Computed values

Formula	Symmetry	Theory	Result
BaMg3Zn intermetallic	P21/m, #11	DFT (r2SCAN)	unscreened plasma energy of free electrons 3.70 eV; least unscreened plasma energy over polarisations 3.56 eV; lowest plasmon 9.74 eV; plasmonic quality −ε1/ε2 at 633 nm 0.74; sunlight absorbed by an opaque piece 31 %; daylight through a 10 nm film 28 %
magnesium iridium boride Mg4Ir2B3	C2/m, #12	DFT (r2SCAN)	unscreened plasma energy of free electrons 4.07 eV; least unscreened plasma energy over polarisations 3.29 eV; lowest plasmon 19.19 eV; sunlight absorbed by an opaque piece 53 %; daylight through a 10 nm film 42 %; width of hyperbolic range 0.00 eV
silver antimonide Ag4Sb	I4/m, #87	DFT (r2SCAN)	unscreened plasma energy of free electrons 5.39 eV; least unscreened plasma energy over polarisations 4.84 eV; lowest plasmon 8.98 eV; plasmonic quality −ε1/ε2 at 633 nm 0.42; sunlight absorbed by an opaque piece 33 %; daylight through a 10 nm film 21 %
BaAgZn	P-6m2	DFT (r2SCAN)	unscreened plasma energy of free electrons 4.77 eV; least unscreened plasma energy over polarisations 3.95 eV; lowest plasmon 7.44 eV; plasmonic quality −ε1/ε2 at 633 nm 1.2; sunlight absorbed by an opaque piece 31 %; daylight through a 10 nm film 43 %
WNi6Cu intermetallic	P4/mmm, #123	DFT (r2SCAN)	unscreened plasma energy of free electrons 2.92 eV; least unscreened plasma energy over polarisations 2.21 eV; plasmonic quality −ε1/ε2 at 633 nm 0.26; sunlight absorbed by an opaque piece 33 %; daylight through a 10 nm film 13 %; width of hyperbolic range 0.00 eV
CaAg4ZnIn2 intermetallic	R-3m, #166	DFT (r2SCAN)	unscreened plasma energy of free electrons 6.58 eV; least unscreened plasma energy over polarisations 5.79 eV; lowest plasmon 10.22 eV; plasmonic quality −ε1/ε2 at 633 nm 0.80; sunlight absorbed by an opaque piece 25 %; daylight through a 10 nm film 25 %
SrMg2ZnSi	I4mm	DFT (r2SCAN)	unscreened plasma energy of free electrons 4.13 eV; least unscreened plasma energy over polarisations 3.65 eV; lowest plasmon 12.08 eV; plasmonic quality −ε1/ε2 at 633 nm 0.06; sunlight absorbed by an opaque piece 47 %; daylight through a 10 nm film 23 %
calcium palladium platinum germanide Ca2PdPt4Ge3	P-4m2, #115	DFT (r2SCAN)	unscreened plasma energy of free electrons 3.66 eV; least unscreened plasma energy over polarisations 2.95 eV; lowest plasmon 14.63 eV; plasmonic quality −ε1/ε2 at 633 nm 0.33; sunlight absorbed by an opaque piece 40 %; daylight through a 10 nm film 32 %
SrCaPtAg intermetallic	Amm2, #38	DFT (r2SCAN)	unscreened plasma energy of free electrons 4.09 eV; least unscreened plasma energy over polarisations 3.25 eV; lowest plasmon 6.36 eV; plasmonic quality −ε1/ε2 at 633 nm 0.20; sunlight absorbed by an opaque piece 49 %; daylight through a 10 nm film 36 %
CaLa6Mg5 intermetallic	Cmmm, #65	DFT (r2SCAN)	unscreened plasma energy of free electrons 2.23 eV; least unscreened plasma energy over polarisations 1.85 eV; lowest plasmon 10.13 eV; plasmonic quality −ε1/ε2 at 633 nm 0.61; sunlight absorbed by an opaque piece 38 %; daylight through a 10 nm film 31 %
palladium boride Pd2B	Pnnm, #58	DFT (r2SCAN)	unscreened plasma energy of free electrons 5.82 eV; least unscreened plasma energy over polarisations 4.15 eV; lowest plasmon 20.27 eV; sunlight absorbed by an opaque piece 46 %; daylight through a 10 nm film 32 %; width of hyperbolic range 0.00 eV
barium palladium platinum germanide Ba2Pd6PtGe	C2/m, #12	DFT (r2SCAN)	unscreened plasma energy of free electrons 2.53 eV; least unscreened plasma energy over polarisations 2.08 eV; sunlight absorbed by an opaque piece 47 %; daylight through a 10 nm film 24 %; width of hyperbolic range 0.00 eV; mean interband ε2 from 800 to 2500 nm 26
YSc4In15 intermetallic	P4/mmm, #123	DFT (r2SCAN)	unscreened plasma energy of free electrons 5.68 eV; lowest plasmon 12.19 eV; plasmonic quality −ε1/ε2 at 633 nm 0.59; sunlight absorbed by an opaque piece 31 %; daylight through a 10 nm film 18 %; width of hyperbolic range 0.00 eV
Ti2Ir5Pt	Pbam	DFT (r2SCAN)	unscreened plasma energy of free electrons 4.65 eV; least unscreened plasma energy over polarisations 4.22 eV; sunlight absorbed by an opaque piece 38 %; daylight through a 10 nm film 8 %; width of hyperbolic range 0.00 eV; mean interband ε2 from 800 to 2500 nm 36
La4CoZn	F-43m	DFT (r2SCAN)	unscreened plasma energy of free electrons 1.34 eV; lowest plasmon 10.16 eV; plasmonic quality −ε1/ε2 at 633 nm 0.43; sunlight absorbed by an opaque piece 32 %; daylight through a 10 nm film 19 %; mean interband ε2 from 800 to 2500 nm 63
scandium cobalt germanide Sc4CoGe8	Pmm2, #25	DFT (r2SCAN)	unscreened plasma energy of free electrons 3.78 eV; least unscreened plasma energy over polarisations 2.22 eV; lowest plasmon 16.68 eV; sunlight absorbed by an opaque piece 41 %; daylight through a 10 nm film 23 %; width of hyperbolic range 0.00 eV
strontium nickel tin antimonide SrNi2SnSb	P4/nmm, #129	DFT (r2SCAN)	unscreened plasma energy of free electrons 4.59 eV; least unscreened plasma energy over polarisations 4.17 eV; lowest plasmon 14.04 eV; plasmonic quality −ε1/ε2 at 633 nm 0.40; sunlight absorbed by an opaque piece 43 %; daylight through a 10 nm film 47 %
YPd2Ga5 intermetallic	Immm, #71	DFT (r2SCAN)	unscreened plasma energy of free electrons 5.26 eV; least unscreened plasma energy over polarisations 4.94 eV; lowest plasmon 14.13 eV; plasmonic quality −ε1/ε2 at 633 nm 0.09; sunlight absorbed by an opaque piece 36 %; daylight through a 10 nm film 15 %
YRuB	P-6m2	DFT (r2SCAN)	unscreened plasma energy of free electrons 3.84 eV; least unscreened plasma energy over polarisations 3.41 eV; lowest plasmon 10.47 eV; sunlight absorbed by an opaque piece 42 %; daylight through a 10 nm film 22 %; width of hyperbolic range 0.00 eV
Y2ZnGa intermetallic	P4/mmm, #123	DFT (r2SCAN)	unscreened plasma energy of free electrons 4.14 eV; lowest plasmon 13.31 eV; sunlight absorbed by an opaque piece 45 %; daylight through a 10 nm film 19 %; width of hyperbolic range 0.00 eV; mean interband ε2 from 800 to 2500 nm 14
TiTa2Rh5 intermetallic	Pbam, #55	DFT (r2SCAN)	unscreened plasma energy of free electrons 2.39 eV; least unscreened plasma energy over polarisations 2.10 eV; lowest plasmon 23.46 eV; sunlight absorbed by an opaque piece 44 %; daylight through a 10 nm film 17 %; width of hyperbolic range 0.00 eV
Ho6Mn23	Fm-3m	DFT (r2SCAN)	unscreened plasma energy of free electrons 1.69 eV; lowest plasmon 13.76 eV; plasmonic quality −ε1/ε2 at 633 nm 0.00; sunlight absorbed by an opaque piece 45 %; daylight through a 10 nm film 26 %; mean interband ε2 from 800 to 2500 nm 35
Pt9Zn2In intermetallic	P4/mmm, #123	DFT (r2SCAN)	unscreened plasma energy of free electrons 5.41 eV; least unscreened plasma energy over polarisations 4.86 eV; lowest plasmon 23.58 eV; sunlight absorbed by an opaque piece 34 %; daylight through a 10 nm film 13 %; width of hyperbolic range 0.00 eV
SrSb	P63/mmc	r2SCAN+rVV10	unscreened plasma energy of free electrons 4.32 eV; least unscreened plasma energy over polarisations 0.97 eV; lowest plasmon 11.67 eV; interband onset 1.81 eV; sunlight absorbed by an opaque piece 58 %
CaPdZn intermetallic	Pnma, #62	DFT (r2SCAN)	unscreened plasma energy of free electrons 4.91 eV; least unscreened plasma energy over polarisations 4.45 eV; lowest plasmon 6.81 eV; plasmonic quality −ε1/ε2 at 633 nm 0.54; sunlight absorbed by an opaque piece 34 %; daylight through a 10 nm film 31 %
La2Pt4Ge3Si	P-4m2	DFT (r2SCAN)	unscreened plasma energy of free electrons 4.49 eV; least unscreened plasma energy over polarisations 2.56 eV; lowest plasmon 13.21 eV; plasmonic quality −ε1/ε2 at 633 nm 0.16; sunlight absorbed by an opaque piece 44 %; daylight through a 10 nm film 38 %
Ti3TaRh4 intermetallic	Pmma, #51	DFT (r2SCAN)	unscreened plasma energy of free electrons 4.07 eV; least unscreened plasma energy over polarisations 3.60 eV; lowest plasmon 10.09 eV; plasmonic quality −ε1/ε2 at 633 nm 0.05; sunlight absorbed by an opaque piece 40 %; daylight through a 10 nm film 23 %
Mn2Al intermetallic	I4/mmm, #139	DFT (r2SCAN)	unscreened plasma energy of free electrons 4.06 eV; least unscreened plasma energy over polarisations 2.81 eV; lowest plasmon 16.34 eV; sunlight absorbed by an opaque piece 45 %; daylight through a 10 nm film 24 %; width of hyperbolic range 0.00 eV
La2Cu4Al5 intermetallic	Fmmm, #69	DFT (r2SCAN)	unscreened plasma energy of free electrons 3.25 eV; least unscreened plasma energy over polarisations 2.73 eV; lowest plasmon 13.42 eV; plasmonic quality −ε1/ε2 at 633 nm 0.03; sunlight absorbed by an opaque piece 41 %; daylight through a 10 nm film 18 %
SrIrSiN	P4/nmm, #129	DFT (r2SCAN)	unscreened plasma energy of free electrons 2.23 eV; least unscreened plasma energy over polarisations 0.91 eV; lowest plasmon 16.18 eV; sunlight absorbed by an opaque piece 61 %; daylight through a 10 nm film 45 %; width of hyperbolic range 0.00 eV
L12 PdCu3	Pm-3m, #221	DFT (r2SCAN)	unscreened plasma energy of free electrons 7.17 eV; plasmonic quality −ε1/ε2 at 633 nm 0.67; sunlight absorbed by an opaque piece 32 %; daylight through a 10 nm film 29 %; mean interband ε2 from 800 to 2500 nm 15
BaZrAs2	R-3m	r2SCAN+rVV10	unscreened plasma energy of free electrons 1.96 eV; least unscreened plasma energy over polarisations 1.80 eV; lowest plasmon 11.13 eV; sunlight absorbed by an opaque piece 60 %; daylight through a 10 nm film 46 %; width of hyperbolic range 0.00 eV